Computed values

When tetragonal CaFe$_2$PN$_4$ in I-42m, tetragonal is calculated with DFT (r2SCAN), the unit cell volume (Z = 2) is 174.6 Å³. We ran PET-OMat-S+D3(BJ) (machine-learned potential) on orthorhombic ordered Mg$_{0.5}$Zn$_{0.5}$S in Pmn2$_1$, orthorhombic and found that its conventional cell volume is 169.7 Å³ and its number of atoms in the cell is 8. When hexagonal YIrAs in P-62m, hexagonal is calculated with DFT (r2SCAN), the unit cell volume (Z = 3) is 164.2 Å³. When tetragonal Hf$_2$SnSiO$_8$ in I-4m2, tetragonal is calculated with DFT (r2SCAN), the unit-cell volume is 284.4 Å³ and the number of atoms in the cell is 24. When monoclinic Ni$_8$Si$_2$B in C2/m, monoclinic is calculated with DFT (r2SCAN), the volume of the unit cell (22 atoms) is 225.3 Å³ and the volume per atom is 10.24 Å³. We ran PET-OMat-S (machine-learned potential) on monoclinic NbAsI in Cm, monoclinic and found that its volume of the conventional unit cell (18 atoms) is 493.4 Å³ and its volume per atom is 27.41 Å³. We ran DFT (r2SCAN) on tetragonal RhPt in P4/nmm, tetragonal and found that its unit cell volume is 58.04 Å³ and its number of formula units Z is 2. When monoclinic Y$_2$TaPdS$_6$ in P2$_1$/c, monoclinic is calculated with r2SCAN+rVV10, the conventional cell volume (Z = 2) is 403.8 Å³. When tetragonal SrAu$_2$ZnGa in I-4m2, tetragonal is calculated with optB86b-vdW, the unit-cell volume is 215.8 Å³ and the number of atoms in the cell is 10. We ran r2SCAN+U on YbCu3Mn4O12 in Im-3 and found that its volume of the unit cell is 379.2 Å³, its number of atoms in the cell is 40 and its volume per atom is 9.480 Å³. When ZnB4N4 in P-3m1 is calculated with r2SCAN+rVV10, the unit cell volume is 177.1 Å³ and the number of formula units Z is 2. We ran DFT-PBEsol on InAsO4 in I41/a and found that its conventional cell volume is 261.3 Å³, its number of atoms in the cell is 24 and its volume per atom is 10.89 Å³. When tetragonal RhPdBi in P4/nmm, tetragonal is calculated with DFT (LDA), the volume of the unit cell (Z = 2) is 107.4 Å³ and the volume per atom is 17.90 Å³. We ran DFT-PBE on Li3PS4 in I-42m and found that its unit-cell volume is 319.8 Å³ and its number of formula units Z is 2. When Heusler Co$_2$MnSi is calculated with vdW-DF3-opt2, the unit cell volume is 175.0 Å³ and the number of atoms in the cell is 16. We ran r2SCAN+rVV10 on orthorhombic KV$_4$O$_{10}$ in Cmcm, orthorhombic and found that its conventional cell volume (60 atoms) is 779.4 Å³ and its volume per atom is 12.99 Å³.